Simulation summary

Compound & Symmetry & System & Functional & Remark & Result \\
\hline
niobium sesquioxide (Nb$_2$O$_3$) & #148 & - & DFT (r2SCAN) & - & maximum polar LO phonon wavenumber 723 cm⁻¹ \\
C$_{14}$H$_{11}$BrO$_2$S & #4 & - & r2SCAN+rVV10 & - & average partial charge on carbon by Bader partitioning 0.09 e; average partial charge on hydrogen by Bader partitioning 0.07 e; average partial charge on oxygen by Bader partitioning -1.18 e; average partial charge on sulfur by Bader partitioning 0.36 e; average partial charge on bromine by Bader partitioning -0.05 e \\
Ti$_2$InGa & #123 & Hf$_\text{Ti}$ defect, 1/16 substitution & DFT (r2SCAN) & - & density of states N(E) averaged over approximately E$_F$ ± 0.4 eV 0.670 states/eV per atom \\
TiNb$_2$Ru$_4$Al & #166 & neutral Ti$_\text{Nb}$ defect, 32 atoms per supercell & HISS & - & density of states N(E) averaged over approximately E$_F$ ± 0.4 eV 0.210 states/eV per atom \\
pyroxmangite (manganese(II) metasilicate) & #2 & (01$\bar{1}$) surface plane, outermost layer O (out of MnSiO$_4$), subsurface Mn, O, MnSiO$_3$ (out of MnSiO$_4$), O, MnSi, MnO$_2$, 2 O, MnSi$_2$O$_2$, O, MnO$_3$ and MnSi$_2$ & r2SCAN+U & - & sphere-integrated magnetisation of the outermost manganese atoms 4.02 Bohr magnetons \\
MoRu3 & P63/mmc & - & DFT (PBEsol) & - & density of states N(E) averaged over approximately E$_F$ ± 0.4 eV 0.963 states/eV per atom; shear modulus (VRH average) 181.4 GPa; VRH Young's modulus 459.6 GPa; elastic stiffness coefficient c$_{11}$ 553.0 GPa; elastic stiffness coefficient c$_{12}$ 219.5 GPa; elastic stiffness coefficient c$_{13}$ 195.4 GPa \\
Mg$_2$IrCu$_3$ & #166 & - & DFT (r2SCAN) & - & electric field gradient V$_{zz}$ at Mg 1.49 ×10²¹ V/m²; (V$_{xx}$ − V$_{yy}$)/V$_{zz}$ at the Mg site 0.00; absolute value of the nuclear quadrupole coupling constant of magnesium 7.18 MHz; Mg NQR frequency ν$_{NQR}$ (highest line) 2.15 MHz; electric field gradient V$_{zz}$ at Cu -8.45 ×10²¹ V/m²; (V$_{xx}$ − V$_{yy}$)/V$_{zz}$ at the Cu site 0.21 \\
KErTe2 & R-3m & - & r2SCAN+rVV10 & - & K$_0$ 33 GPa \\
LiTbP4O12 & C2/c & - & DFT (r2SCAN) & 4f levels left out & energy above the convex hull 0.0 meV/atom; mass per unit volume 3.61 g/cc \\
Co21Al2B6 & Fm-3m & - & DFT (r2SCAN) & - & relative change in magnetic moment per unit volumetric strain, (dM/M)/(dV/V) 1.30; inverse volume compressibility 232 GPa \\
Ca$_4$RhSb & #15 & - & DFT (r2SCAN) & - & plasma frequency 1.78 eV; √⟨v_F²⟩ 3.22 ×10⁵ m/s; λ × ρ$_0$ 53.0 ×10⁻¹⁶ Ω m²; lowest Drude plasma frequency 1.35 eV; plasma frequency along the direction where it is highest 2.09 eV; electrical resistivity times electron mean free path (ρ·λ) for transport along the best axis 38.8 ×10⁻¹⁶ Ω m² \\
C24H26N6O4 & P-1 & - & r2SCAN+rVV10 & - & E$_{form}$ -0.18 eV atom⁻¹ \\
Hf$_6$Fe$_5$Cu & #71 & (100) surface plane & DFT (r2SCAN) & - & surface energy per unit area 2.19 J/m² \\
RbPa$_2$SbS$_8$ & #8 & - & r2SCAN+rVV10 & - & n-type DOS effective mass 18 m0; N$_c$ at 300 K 2e+21 cm^-3; energy distance from the lowest conduction band to the next 0.01 eV; hole effective mass m$_p$* 0.70 m0; hole density-of-states effective mass 8.3 m0; hole effective density of states (Nv) at 300 K 6e+20 cm^-3 \\
RhAgF$_6$ & #148 & - & SevenNet-0 (machine-learned potential) & doubtful: it relaxed to a cell whose proportions differ from the given one's by over 8% & E$_{form}$ -1.36 eV atom⁻¹ \\
Ca$_2$VF$_8$ & #12 & - & r2SCAN+U & - & V magnetic moment 0.77 Bohr magnetons \\
Bi$_3$AsTe$_6$ & #160 & - & r2SCAN+rVV10 & without LO-TO splitting & maximum zone-center phonon frequency (no LO-TO splitting) 175 cm⁻¹ \\
diamond (001) contacted by ZrIr$_2$ & - & - & DFT (r2SCAN) & - & specific interfacial energy 3.86 J/m² \\
CeHg$_3$Se$_2$F$_6$ & #12 & - & r2SCAN+rVV10 & - & average partial charge on cerium by Bader partitioning 2.64 e; average partial charge on mercury by Bader partitioning 0.66 e; average partial charge on selenium by Bader partitioning -0.11 e; average partial charge on fluorine by Bader partitioning -0.74 e \\
GaSiTe & #166 & - & r2SCAN+rVV10 & without LO-TO splitting & maximum zone-center phonon frequency (no LO-TO splitting) 463 cm⁻¹ \\
Ca2YZn9 & R-3m & - & DFT (r2SCAN) & - & plasma frequency 4.74 eV; √⟨v_F²⟩ 6.17 ×10⁵ m/s; λ × ρ$_0$ 14.5 ×10⁻¹⁶ Ω m²; lowest Drude plasma frequency 4.50 eV; plasma frequency along the direction where it is highest 4.86 eV; electrical resistivity times electron mean free path (ρ·λ) for transport along the best axis 14.3 ×10⁻¹⁶ Ω m² \\
Cs$_2$KYCl$_6$ & #14 & - & r2SCAN+rVV10 & - & electric field gradient V$_{zz}$ at Cs 3.00 ×10²¹ V/m²; (V$_{xx}$ − V$_{yy}$)/V$_{zz}$ at the Cs site 0.66; absolute value of the nuclear quadrupole coupling constant of cesium 0.249 MHz; Cs NQR frequency ν$_{NQR}$ (highest line) 0.051 MHz; electric field gradient V$_{zz}$ at K -0.182 ×10²¹ V/m²; (V$_{xx}$ − V$_{yy}$)/V$_{zz}$ at the K site 0.79 \\
Ni3IrO5 & Pca21 & - & r2SCAN+U & - & volume 9.8 A^3/atom \\
HfZrRh$_2$Cu$_2$In$_2$ & #115 & - & DFT (r2SCAN) & - & absolute value of the nuclear quadrupole coupling constant of copper 1.44 MHz; Cu NQR frequency ν$_{NQR}$ (highest line) 0.816 MHz \\